CrCuP$_2$Se$_6$ (space group P2$_1$/c, monoclinic) by r2SCAN+rVV10 => interlayer slip barrier per unit area 1.67 meV Å⁻², interlayer sliding barrier (at the harder gap if there are two) 1.67 meV Å⁻²
Zr$_2$GeTe$_2$ (space group P$\bar{3}$c1, trigonal) by r2SCAN+D4 => interlayer slip barrier per unit area 0.25 meV Å⁻², interlayer sliding barrier (at the harder gap if there are two) 0.25 meV Å⁻²
Pa$_2$ThTe$_9$ (space group Pbcn, orthorhombic) by optB86b-vdW => interlayer slip barrier per unit area 0.38 meV Å⁻², interlayer sliding barrier (at the harder gap if there are two) 0.38 meV Å⁻²
PtTe2 (space group P-3m1) by rev-vdW-DF2 => interlayer slip barrier per unit area 11.18 meV Å⁻², interlayer sliding barrier (at the harder gap if there are two) 11.18 meV Å⁻²